Calculated properties

TM gives NaCl-type hafnium carbide a unit cell volume of 98.29 Å³, a number of formula units Z of 4 and a volume per atom of 12.29 Å³.
MACE-MPA-0 (machine-learned potential) gives WIr3 (Pm-3m) a unit cell volume of 58.68 Å³ and a number of formula units Z of 1.
PET-OMAD-S (machine-learned potential) predicts that cubic Laves phase ScNi<sub>2</sub> has a unit cell volume of 316.1 Å³ and a number of atoms in the cell of 24.
DFT-PBEsol predicts that rhombohedral Nb<sub>2</sub>CrMo<sub>3</sub> (No. 166) has a volume of the conventional unit cell (hexagonal axes, 18 atoms) of 287.0 Å³.
DFT (LDA) gives tetragonal ZrCuAl<sub>2</sub> (No. 123) a conventional cell volume (Z = 1) of 62.06 Å³.
SevenNet-0 (machine-learned potential) gives orthorhombic Hf<sub>3</sub>GeO<sub>8</sub> (No. 47) a unit cell volume of 144.3 Å³, a number of formula units Z of 1 and a volume per atom of 12.03 Å³.
MACE-MPA-0 (machine-learned potential) gives TaTiMo10 (I4/mmm) a unit-cell volume of 382.0 Å³ and a number of formula units Z of 2.
DFT-r2SCAN gives cubic Ti<sub>3</sub>Sn (No. 223) a volume of the conventional unit cell of 142.8 Å³ and a number of atoms in the cell of 8.